Calculated properties

At the r²SCAN shifted to the HSE06 gap level, F7HITl in P-1, No. 2 shows a refractive index at 589 nm at 53° to the c axis of 1.64, a n (λ = 589 nm, E at 31° to a) of 1.70 and a refractive index for 589 nm light polarised at an angle of 18° to the b-axis of 1.73.

At the r²SCAN+rVV10 shifted to the HSE06 gap level, C13H13FN2O3 in P-1, No. 2 shows a n (λ = 589 nm, E at 22° to a) of 1.51, a refractive index for 589 nm light polarised at an angle of 52° to the b-axis of 1.81 and a refractive index for 589 nm light polarised at an angle of 44° to the b-axis of 2.27.

At the r²SCAN+rVV10 shifted to the HSE06 gap level, Cs2NbSCl5 in I4mm shows a n_⊥c (λ = 589 nm) of 1.96 and a refractive index n in the crystallographic c direction at λ = 589 nm of 2.20.

According to r²SCAN+rVV10 shifted to the HSE06 gap, CsBa2I5 in Immm has a refractive index at 589 nm for light polarized along a of 1.91, a RI at 589 nm (along b) of 1.94 and a refractive index n in the crystallographic c direction at λ = 589 nm of 1.96.

According to r²SCAN+U shifted to the HSE06 gap, CdGaO5W in C2/c, No. 15 has a RI at 589 nm (along b) of 2.26, a n (λ = 589 nm, E at 50° to a) of 2.31 and a refractive index at 589 nm at 22° to the c axis of 2.36.

At the r²SCAN+rVV10 shifted to the HSE06 gap level, C8H19AlCl2N2 in P2_1, No. 4 shows a principal refractive index at 589 nm (axis close to the bc-plane normal) of 1.60, a RI at 589 nm (along b) of 1.61 and a refractive index at 589 nm at 7° to the c axis of 1.62.

At the r²SCAN shifted to the HSE06 gap level, Na4CaSi2Se6 in C2 shows a principal refractive index at 589 nm (axis close to the bc-plane normal) of 2.22, a refractive index at 589 nm at 5° to the c axis of 2.32 and a RI at 589 nm (along b) of 2.34.

At the r²SCAN+rVV10 shifted to the HSE06 gap level, Rb3Se3TaTe in R3m, No. 160 shows a n_⊥c (λ = 589 nm) of 2.31 and a refractive index n in the crystallographic c direction at λ = 589 nm of 2.36.

At the r²SCAN+rVV10 shifted to the HSE06 gap level, CrGaSe3 in P2_1/m, No. 11 shows a refractive index at 589 nm at 26° to the c axis of 3.28, a n (λ = 589 nm, E at 33° to a) of 3.61 and a RI at 589 nm (along b) of 3.64.

According to r²SCAN+rVV10 shifted to the HSE06 gap, Br6NpSnTl in P-31c, No. 163 has a n_⊥c (λ = 589 nm) of 2.03 and a refractive index n in the crystallographic c direction at λ = 589 nm of 2.01.

At the r²SCAN+rVV10 shifted to the HSE06 gap level, Sr3OSe2 in C2/c shows a RI at 589 nm (along b) of 2.17, a n (λ = 589 nm, E at 17° to a) of 2.19 and a refractive index at 589 nm at 21° to the c axis of 2.21.

At the r²SCAN+rVV10 shifted to the HSE06 gap level, CaClI in C2/m, No. 12 shows a principal refractive index at 589 nm (axis close to the bc-plane normal) of 1.84, a refractive index at 589 nm at 9° to the c axis of 1.85 and a RI at 589 nm (along b) of 1.86.

According to r²SCAN+rVV10 shifted to the HSE06 gap, LaTeCl in P4/nmm has a n_⊥c (λ = 589 nm) of 3.14 and a refractive index n in the crystallographic c direction at λ = 589 nm of 2.86.

At the r²SCAN shifted to the HSE06 gap+SOC level, CaGa4O8Pb in Imm2, No. 44 shows a refractive index at 589 nm for light polarized along a of 1.97, a RI at 589 nm (along b) of 1.99 and a refractive index n in the crystallographic c direction at λ = 589 nm of 1.96.

According to r²SCAN+rVV10 shifted to the HSE06 gap, C12H12CdCl2N4 in P-1, No. 2 has a principal refractive index at 589 nm (axis close to the bc-plane normal) of 1.62, a refractive index for 589 nm light polarised at an angle of 20° to the b-axis of 1.90 and a refractive index at 589 nm at 22° to the c axis of 1.99.

According to r²SCAN shifted to the HSE06 gap, AsFeSe in P2_1, No. 4 has a RI at 589 nm (along b) of 4.72, a refractive index at 589 nm at 53° to the c axis of 4.88 and a n (λ = 589 nm, E at 29° to a) of 5.48.

At the r²SCAN shifted to the HSE06 gap level, AgRhSe2 in C2/m, No. 12 shows a principal refractive index at 589 nm (axis close to the bc-plane normal) of 3.19, a refractive index at 589 nm at 4° to the c axis of 4.72 and a RI at 589 nm (along b) of 4.80.

At the r²SCAN+rVV10 shifted to the HSE06 gap level, S4SnSr3 in Pmm2, No. 25 shows a refractive index at 589 nm for light polarized along a of 2.95, a RI at 589 nm (along b) of 2.61 and a refractive index n in the crystallographic c direction at λ = 589 nm of 2.73.

According to r²SCAN shifted to the HSE06 gap, Li3Sc2Se6Y in C2/m, No. 12 has an index of refraction at 589 nm for light polarized perpendicular to the ab-plane of 2.63, a RI at 589 nm (along b) of 2.85 and a refractive index at 589 nm for light polarized along a of 2.85.

At the r²SCAN shifted to the HSE06 gap level, CuF6Te in P-1, No. 2 shows a refractive index at 589 nm normal to the ac plane of 1.69, a n (λ = 589 nm, E at 33° to a) of 1.94 and a refractive index at 589 nm at 33° to the c axis of 2.02.

At the r²SCAN shifted to the HSE06 gap level, CuO4Se in C2/c, No. 15 shows a RI at 589 nm (along b) of 1.70, a refractive index at 589 nm at 41° to the c axis of 1.79 and a n (λ = 589 nm, E at 35° to a) of 1.84.

According to r²SCAN shifted to the HSE06 gap, CuF6Zr in I4/mmm, No. 139 has a n_⊥c (λ = 589 nm) of 1.43 and a refractive index n in the crystallographic c direction at λ = 589 nm of 1.41.

According to r²SCAN shifted to the HSE06 gap, Ca3PuHf2N6 in C2/m has a n (λ = 589 nm, E at 31° to a) of 2.80, a refractive index at 589 nm at 46° to the c axis of 3.02 and a RI at 589 nm (along b) of 3.56.

At the r²SCAN+rVV10 shifted to the HSE06 gap level, RbTl2PuI6 in R3 shows a n_⊥c (λ = 589 nm) of 2.02 and a refractive index n in the crystallographic c direction at λ = 589 nm of 1.99.

At the r²SCAN+rVV10 shifted to the HSE06 gap level, BiBr6Ir in C2, No. 5 shows a refractive index at 589 nm approximately along c* of 2.31, a RI at 589 nm (along b) of 2.42 and a n (λ = 589 nm, E at 4° to a) of 2.43.

At the r²SCAN+rVV10 shifted to the HSE06 gap level, ThH2I2 in R-3m shows a n_⊥c (λ = 589 nm) of 2.58 and a refractive index n in the crystallographic c direction at λ = 589 nm of 2.57.

According to r²SCAN+rVV10 shifted to the HSE06 gap, CsKSSe2Si in C2/m, No. 12 has a RI at 589 nm (along b) of 1.94, a refractive index at 589 nm at 62° to the c axis of 2.08 and a n (λ = 589 nm, E at 23° to a) of 2.11.

At the r²SCAN shifted to the HSE06 gap level, Al2CaGeO6 in C2/c, No. 15 shows a n (λ = 589 nm, E at 6° to a) of 1.66, a RI at 589 nm (along b) of 1.68 and a refractive index at 589 nm approximately along c* of 1.73.

According to r²SCAN shifted to the HSE06 gap+SOC, Cd2MgTe4Zn in I-4, No. 82 has a n_⊥c (λ = 589 nm) of 2.95 and a refractive index n in the crystallographic c direction at λ = 589 nm of 2.93.

At the r²SCAN shifted to the HSE06 gap level, AgO12P3Sn2 in R-3, No. 148 shows a n_⊥c (λ = 589 nm) of 1.66 and a refractive index n in the crystallographic c direction at λ = 589 nm of 1.68.

At the r²SCAN shifted to the HSE06 gap level, AmC2FO6Ra in R-3m, No. 166 shows a n_⊥c (λ = 589 nm) of 1.82 and a refractive index n in the crystallographic c direction at λ = 589 nm of 1.64.

According to r²SCAN shifted to the HSE06 gap, Ac6NpO12 in R-3, No. 148 has a n_⊥c (λ = 589 nm) of 2.03 and a refractive index n in the crystallographic c direction at λ = 589 nm of 1.99.